Simulation summary

BiSAt (space group P2₁/m), +4.5% uniaxial strain along [100], other dimensions held
functional: r2SCAN+D3(BJ)
remark: without LO-TO splitting
highest-frequency Γ mode without LO–TO splitting: 250 cm-1